Computed values

When tantalum oxydichloride (TaOCl2) (space group C2/m) is calculated with HSE06+D3, the net magnetic moment is 0.00 μB per formula unit.
We ran r2SCAN on alpha-dicobalt silicide and found that its total magnetic moment is 1.52 μB per formula unit.
When S3 Sn4 Te1 (space group Pm) is calculated with optB88-vdW, the magnetic moment is 0.00 μB/formula unit.
When Hf1 N1 Ti2 (space group C2/m) is calculated with r2SCAN, the magnetic moment is 0.00 μB per formula unit.
When Ca2Pd2Sb (space group Immm) is calculated with r2SCAN, the net moment is 0.00 μB/formula unit.
When BaYGa4 (space group P6/mmm) is calculated with PBE, the total spin moment is 0.00 μB per formula unit.
When Ba3 Fe2 Mn1 O8 (space group P-3m1) is calculated with r2SCAN+U, the net magnetisation is 0.00 μB per formula unit.
When Cr1 O6 Sn1 V1 (space group P42nm) is calculated with r2SCAN+U, the total magnetic moment is 0.00 μB per formula unit.
We ran r2SCAN+SOC on CsCl-type CoHf (remark: not the ground state) and found that its total spin moment is 0.99 μB per formula unit.
When CaLu2S4 (space group Pnma) is calculated with r2SCAN, the magnetic moment per formula unit is 0.00 μB.
When La3 Mn1 Ni1 O8 (space group Cmcm) is calculated with r2SCAN, the total spin moment per formula unit is 0.00 μB.
We ran r2SCAN on Li2 Mg2 Si1 Sr2 Te3 (space group P-3m1) and found that its net magnetic moment is 0.00 μB/formula unit.
When Ga1 Mn2 Mo1 (space group P4/mmm) is calculated with r2SCAN (remark: doubtful), the total spin moment per formula unit is 5.56 μB.
We ran r2SCANh on Li5Cu3S4 (space group P-43m) and found that its net magnetic moment per f.u. is 0.00 Bohr magnetons.
When O16 Ti7 V1 (space group Immm) is calculated with r2SCANh, the magnetic moment is 0.00 μB per formula unit.
When Sc2 Se1 Te2 (space group Immm) is calculated with r2SCAN, the total spin moment is 0.00 μB/formula unit.
We ran HSE06 on inverse spinel magnesium gallium oxide (space group Imma) and found that its total spin moment is 0.00 μB/formula unit.
We ran r2SCAN+rVV10 on Ag1 Ba1 Lu1 Te3 (space group P21/m) and found that its total spin moment is 0.00 μB per formula unit.
We ran r2SCAN on half-Heusler HfNiPb and found that its total spin moment is 0.00 μB/formula unit.
We ran LAK on Al1 F6 Ni1 (space group R-3) (remark: other calculations of this phase find no net moment) and found that its magnetic moment is 3.03 μB per formula unit.
When Al2 Ge1 O5 (space group Cmcm) is calculated with r2SCAN, the total spin moment is 0.00 μB/formula unit.
We ran r2SCAN on Cu1 Ga1 O3 (space group P21/m) and found that its net moment per formula unit is 0.00 μB.
When Ba2CrO4 (space group C2/m) is calculated with r2SCAN+U (remark: the magnetic order is undecided), the magnetic moment is 0.00 μB/formula unit.
We ran MS-PBEl on Cl12 Ni1 Ta2 (space group P-1) (remark: another spin order may be lower) and found that its net magnetic moment is 2.00 μB/formula unit.
When O4 Ta1 V1 (space group P21) is calculated with SCAN (remark: another spin order may be lower), the magnetic moment per formula unit is 2.00 μB.
When D022 TaAl3 (space group I4/mmm) is calculated with r2SCAN, the net magnetic moment is 0.00 μB/formula unit.
When Ta1 Te8 V1 (space group P422) is calculated with RPBE (remark: another spin order may be lower), the total spin moment per formula unit is 0.78 μB.
We ran r2SCAN on 19H-carborundum (space group P3m1) and found that its net moment is 0.00 μB/formula unit.
We ran vdW-DF3-opt2 on β-indium(II) selenide and found that its net magnetic moment is 0.00 μB/formula unit.
We ran rev-vdW-DF2 on B2 Nd3 Ni13 (space group P6/mmm) (remark: 4f moments left out) and found that its total magnetic moment is 1.11 μB/formula unit.
When Ba3 Cs1 F3 N6 O1 (space group C2/m) is calculated with r2SCAN+rVV10, the total magnetic moment per formula unit is 0.00 μB.
We ran r2SCAN on Co4 Fe1 Pt6 Rh1 (space group Pmm2) (remark: another spin order may be lower) and found that its total magnetic moment is 14.49 μB per formula unit.